1. amorphous silicon calcium oxynitride (Si<sub>0.89</sub>Ca<sub>0.11</sub>O<sub>1.216</sub>N<sub>0.45</sub>): r²SCAN+rVV10 (remark: a learned potential made the glass) density (d) 2.574 g/cc, Young modulus 103.446 GPa, average coordination number of the cations 4.185, average bond length d<sub>avg</sub> 1.785 Å, formation energy E<sub>f</sub> -2.432 eV atom⁻¹
2. Ba<sub>2</sub>O<sub>5</sub>U (space group #62): r2SCAN meta-GGA theoretical density 7.00 g/cc, energy relative to competing phases 44 meV per atom, energy of cohesion 6.30 eV atom⁻¹
3. CsAlCl4 (space group Pnma, No. 62): r²SCAN+rVV10 theoretical density 2.69 g/cc, energy relative to competing phases -53 meV per atom, energy of cohesion 3.76 eV atom⁻¹
4. CsSbSe<sub>2</sub> (space group #14): r2SCAN meta-GGA theoretical density 4.64 g/cc, energy relative to competing phases -18 meV per atom, energy of cohesion 2.92 eV atom⁻¹; vs measured: density 4.92 g/cm³ (direct density measurement)
5. MoPdZr<sub>2</sub> (space group #225): r²SCAN+rVV10 theoretical density 8.80 g/cc, energy relative to competing phases 58 meV per atom, energy of cohesion 5.95 eV atom⁻¹, density of states at the Fermi level 0.42 per eV per atom
6. Hg7S4Se3 (space group R3m): r2SCAN meta-GGA theoretical density 7.625 g/cc, mean nearest-neighbor separation 2.596 Å, cell length a 4.267 Å, unit-cell edge length c 73.31 Å, mean Hg-site bond distance (CN = 4) 2.616 Å
7. SnTi<sub>3</sub> (space group #221), +1.6% equibiaxial strain in (001): r2SCAN meta-GGA theoretical density 6.036 g/cc, mean nearest-neighbor separation 2.925 Å, smallest first-neighbour distance of titanium 2.925 Å, maximum first-shell Ti–neighbour separation r<sub>max</sub> 2.985 Å, lattice strain perpendicular to the (001) planes -2.491 %; vs measured: unstrained SnTi3 (P63/mmc): density 6 g/cm³
8. BiCu<sub>3</sub> (space group #166): r2SCAN meta-GGA theoretical density 10.54 g/cc, mean nearest-neighbor separation 2.619 Å, cell length a 5.123 Å, unit-cell edge length c 24.93 Å, shortest distance between bismuth and a neighbouring atom 2.927 Å
9. GaGe<sub>2</sub>Ru<sub>3</sub> (space group #191), P6/mmm atomic arrangement with 30% mixed pairs: r2SCAN meta-GGA theoretical density 8.612 g/cc, mean nearest-neighbor separation 2.545 Å, cell length a 5.345 Å, unit-cell edge length c 8.076 Å
10. Fe<sub>0.76</sub>B<sub>0.14</sub>Zr<sub>0.1</sub> glass: r2SCAN meta-GGA (remark: a learned potential made the glass) mass per unit volume 7.33 g/cc
11. C<sub>6</sub>H<sub>8</sub>N<sub>2</sub>O<sub>2</sub>Te (space group #14): rVV10 theoretical density 2.256 g/cc, mean nearest-neighbor separation 1.220 Å, cell length a 7.906 Å, b 12.88 Å, unit-cell edge length c 7.984 Å, lattice angle β of the conventional cell 104.0 degrees
12. Ru3CuAl2 (space group P3m1): r2SCAN meta-GGA theoretical density 8.614 g/cc, mean nearest-neighbor separation 2.591 Å, cell length a 2.736 Å, unit-cell edge length c 12.51 Å, mean Ru-site bond distance (CN = 12) 2.679 Å
13. FeCoRuGe (space group R-3m), 2 + 2 superlattice: r2SCAN meta-GGA theoretical density 9.586 g/cc, mean nearest-neighbor separation 2.501 Å, cell length a 4.119 Å, unit-cell edge length c 20.41 Å, mean bond length at the Co site for 8-fold coordination 2.516 Å, mean bond length at the Ru site for 8-fold coordination 2.548 Å
14. AuCoCuSe<sub>3</sub> (space group #160): r²SCAN+rVV10 theoretical density 7.95 g/cc, energy relative to competing phases 58 meV per atom, energy of cohesion 3.71 eV atom⁻¹, density of states at the Fermi level 0.36 per eV per atom
15. HfNb<sub>5</sub>O<sub>24</sub>Sc<sub>6</sub> (space group #2): r2SCAN meta-GGA theoretical density 5.06 g/cc, energy relative to competing phases 44 meV per atom
16. Fr2K2OCl2 (space group I4/mmm): r2SCAN meta-GGA theoretical density 4.228 g/cc, mean nearest-neighbor separation 2.884 Å, cell length a 5.202 Å, unit-cell edge length c 17.74 Å, mean Cl-site bond distance (CN = 9) 3.598 Å